## orthorhombic AgBa3Ga2 (Cmmm, #65)
r2SCAN meta-GGA results
plasma frequency: 3.58 eV
rms Fermi velocity: 5.81 ×10⁵ m/s
resistivity times mean free path: 23.0 ×10⁻¹⁶ Ω m²
lowest plasma frequency: 2.70 eV
highest plasma frequency: 4.18 eV
resistivity times mean free path along best axis: 16.5 ×10⁻¹⁶ Ω m²

## ZnBeF4 (I-4)
r2SCAN meta-GGA results
energy above hull: 98 meV/atom
cohesive energy: 4.41 eV/atom
density: 2.58 g/cm³

## monoclinic Au2SnTe3 (C2/m, #12)
r2SCAN+rVV10 results
mean Bader charge (Au): -0.29 e
mean Bader charge (Sn): 0.77 e
mean Bader charge (Te): -0.06 e

## rhombohedral CuCrO2(1-102)/tetragonal PbBrF(001) heterostructure
r2SCAN+rVV10 with HSE06 band edges results
valence offset (film less substrate): 2.16 eV

## monoclinic CrNdOSe2 (C2/m, #12)
r2SCAN meta-GGA results
remark: may be too low, without LO-TO splitting
highest phonon frequency: 521 cm-1

## tetragonal Al2CoMn (P4/mmm, #123), (110)-oriented surface, top layer 2 Al, then MnCo
r2SCAN meta-GGA results
work function: 3.6 eV

## tetragonal Co9TiV2 (P4/mmm, #123)
r2SCAN meta-GGA results
states at the Fermi level per eV per atom of its element (Ti 3d): 0.14
states at the Fermi level per eV per atom of its element (V 3d): 0.27
states at the Fermi level per eV per atom of its element (Co 3d): 0.89

## rhombohedral Be2F8TlV (R-3, #148)
r2SCAN+U results
net moment: 0.2 μB per atom